Computed values

r2SCAN meta-GGA run on CdBa2Li2Te2SeF2 [Imm2, no. 44] finished: unit cell volume = 511.0 Å³, number of formula units Z = 2, volume per atom = 25.55 Å³
r2SCAN meta-GGA run on SnGa8 [I4/mmm, no. 139] finished: unit cell volume (Z = 2) = 343.8 Å³